r2SCAN+U+rVV10 predicts that monoclinic Co(HSeO3)2·2H2O (P2_1/c, no. 14) has a theoretical band-gap energy of 3.5 eV.